Within r2SCAN+rVV10, Sn2SiSe4 [P21/c] is found to have an energy above hull of 4 meV/atom, a cohesive energy of 3.71 eV/atom, a density of 4.89 g/cm³ and a formation energy with spin-orbit coupling of -0.478 eV/atom.
Within r2SCAN+rVV10, tetragonal CuSnSb2 [I-42d] is found to have an interband ε2 (0.5 eV) of 12, an interband ε2 (0.75 eV) of 11, an interband ε2 (1 eV) of 21, an interband ε2 (1.25 eV) of 9.8, an interband ε2 (1.5 eV) of 9.3 and an interband ε2 (2 eV) of 7.7.
Within r2SCAN+rVV10 shifted to the HSE06 gap, monoclinic Rb3Au2TlSb2 [Pm] is found to have a refractive index at 589 nm (at 9° from a) of 3.36, a refractive index at 589 nm (nearly perpendicular to the ab plane) of 3.37 and a refractive index at 589 nm (along b) of 4.04.
Within r²SCAN, monoclinic La2Au2Zn3 [C2/m] is found to have a nearest neighbours (Zn–Zn) of 2.55 Å, a nearest neighbours (Au–Zn) of 2.74 Å and a nearest neighbours (La–Au) of 3.07 Å.
tetragonal Sc2IrGe2 [P4/mbm] was studied in r²SCAN, where its states at Fermi level with spin-orbit coupling equals 0.54 per eV per atom.
β-MnO2 [P42/mnm] (at 600 K) was studied in r2SCAN+U, where its cubic forces at classical thermal displacements percent of harmonic equals 17, its four phonon percent of heat carrying phonons scattering equals 8 and its tunnelling percent of conductivity equals 1.
monoclinic Hf2ZrNi4As4 [Pm] (at a temperature of 600 K) was studied in r²SCAN, where its median free path (heat carriers) equals 20 nm, its median speed (heat carriers) equals 2.5 km/s and its median lifetime (heat carriers) equals 7.0 ps.
Within r²SCAN, hexagonal NbV2 [P63/mmc] is found to have an interband ε2 (0.5 eV) of 71, an interband ε2 (0.75 eV) of 55, an interband ε2 (1 eV) of 53, an interband ε2 (1.25 eV) of 46, an interband ε2 (1.5 eV) of 45 and an interband ε2 (2 eV) of 40.
Conduction electrons in tetragonal Ag6GeO4(SO4) [I41/amd] was studied in HSE06 with spin–orbit coupling, where its Seebeck coefficient at 600 K (doping 1e+18 per cm³) equals -516 μV/K, its Seebeck coefficient at 600 K (doping 1e+19 per cm³) equals -321 μV/K and its Seebeck coefficient at 600 K (doping 1e+20 per cm³) equals -141 μV/K.
Within r2SCAN+U, monoclinic Dy2CuB8O16 [P21/c] (remark: 4f levels left out) is found to have an energy above hull of 22 meV/atom, a density of 4.59 g/cm³ and a net moment without 4f moments of 1 μB per formula unit.
Within PBEsol+DMFT at 600 K with a fixed double counting, orthorhombic nickel disulfide [Pnnm] (double counting: fixed, kelvin: 600) is found to have a magnetic ions' share of the states at the poorer edge of the gap by DMFT, taken as 0 if there is no gap or a wide band sets it of 0.00 %.
Within r2SCAN+rVV10, rhombohedral Al2O3(01-12) covered by NiGe(001) is found to have a shortest distance across of 1.92 Å and an interface dipole of 0.77 eV.
Within r2SCAN+rVV10, KLiSe [P4/nmm] is found to have a bulk modulus of 28 GPa.
tetragonal NaAgAl2S4 [I-4] was studied in HISS, where its lowest optical phonon at the zone centre (negative if imaginary) equals 65.07 cm⁻¹.
Within r²SCAN, rhombohedral Sr2Ag17 [R-3m] is found to have an absorption of a small sphere in water (400 to 700 nm) of 52 μm²/μm³ and an absorption of a small sphere in water (700 to 1350 nm) of 1.6 μm²/μm³.
rhombohedral Sc3Ti5N8 [R-3m] was studied in PBEsol+DMFT, where its largest lasting moment of a d shell in the paramagnet equals 0.093 μB and its largest instantaneous moment of a d shell equals 1.421 μB.
Within r²SCAN, BaMgZnV2O8 [Iba2] is found to have an energy above hull of 0.0 meV/atom, a cohesive energy of 5.60 eV/atom and a density of 4.65 g/cm³.
the Te(10-10)/PtGeSe(010) heterointerface was studied in r2SCAN+rVV10 with HSE06 band edges, where its valence offset (film less substrate) equals 0.371 eV and its conduction offset (film less substrate) equals -0.115 eV.
monoclinic Sc5HfN5 [C2/m] was studied in r²SCAN, where its formation energy equals -1.97 eV/atom.
hexagonal Zr5Sb3As [P63/mcm] was studied in r²SCAN, where its density equals 7.76 g/cm³, its energy above competing phases equals 23 meV/atom, its cohesive energy equals 5.27 eV/atom and its states at Fermi level equals 0.64 per eV per atom.
monolayer LaOBr stacked on monolayer MoTe2 was studied in r2SCAN+rVV10, where its binding energy equals 12.6 meV/Å², its spacing equals 3.71 Å and its interface dipole equals -0.0788 eV.
Within PET-OMat-S (machine-learned potential), hexagonal LaIr3Ge2 [P6/mmm] is found to have a volume of 18.0 Å³/atom.
orthorhombic ordered InAs0.8Sb0.2 [Imm2] was studied in GGA-PBEsol, where its elastic Debye temperature equals 227.5 K.
Within r²SCAN, hexagonal NaBe4SbO7 [P63mc] (at a temperature of 600 K) is found to have a median speed (heat carriers) of 4.2 km/s.